Calculated properties

At the r²SCAN level, Cd2SnGeP4 (space group I-4) shows a computed smallest same-k valence-to-conduction gap with SOC of 1.01 eV.